Simulation summary

Al₈Si [I4/mmm], (101) surface plane, 10.8 Å thick layer by HSE12 → calculated band gap E_g 0.00 eV
Ni₂Fe₃CrP₆O₂₄ [R3] by r2SCAN+U → magnetic moment at the Cr site 1.48 μB